{"formula": "Ir2Si on β-Ga2O3(001)", "xc": "r2SCAN meta-GGA", "interface energy [J/m²]": 1.27}
{"formula": "AlN(0001̄) with a PtSn₂ overlayer", "xc": "r2SCAN meta-GGA", "interface energy [J/m²]": 1.86}
{"formula": "Zr3Cu4Si2 on CdSe(0001)", "xc": "r2SCAN meta-GGA", "interface energy [J/m²]": -0.26}
{"formula": "SiGe(110) with an ErH₂ overlayer", "xc": "r2SCAN meta-GGA", "interface energy [J/m²]": 0.58}
{"formula": "TiSi2 on Si(001), with segregated Ba", "xc": "r2SCAN meta-GGA", "interface energy [J/m²]": 1.51}
{"formula": "AlN(101̄0) with a Zr₃Ir overlayer", "xc": "r2SCAN meta-GGA", "interface energy [J/m²]": 1.46}
{"formula": "Si(111) with a Ru₂Si overlayer, with segregated Hf", "xc": "r2SCAN meta-GGA", "interface energy [J/m²]": -0.28}
{"formula": "InGaP₂(110) with a TiRh₃ overlayer", "xc": "r2SCAN meta-GGA", "interface energy [J/m²]": 0.03}
{"formula": "AlGaAs₂(001) with a PdCu overlayer", "xc": "r2SCAN meta-GGA", "interface energy [J/m²]": 0.11}
{"formula": "Si(111) with a ZrSi overlayer", "xc": "r2SCAN meta-GGA", "interface energy [J/m²]": 0.858}
{"formula": "TiSi on Si(110), with segregated O", "xc": "r2SCAN meta-GGA", "interface energy [J/m²]": 0.55}
{"formula": "GaAs(110) with an AuSn overlayer", "xc": "r2SCAN meta-GGA", "interface energy [J/m²]": 0.69}
{"formula": "V3Pt on ZnO(10-10)", "xc": "r2SCAN meta-GGA", "interface energy [J/m²]": 1.21}
{"formula": "CdZnTe₂(110) with an Y₅Ge₃ overlayer", "xc": "r2SCAN meta-GGA", "interface energy [J/m²]": -0.70}
{"formula": "GaN(101̄0) with an Os overlayer", "xc": "r2SCAN meta-GGA", "interface energy [J/m²]": 3.23}
{"formula": "Cd on 6H-SiC(000-1)", "xc": "r2SCAN meta-GGA", "interface energy [J/m²]": 1.66}
{"formula": "Ga₂AsSb(001) with a CoSn₂ overlayer", "xc": "r2SCAN meta-GGA", "interface energy [J/m²]": 0.58}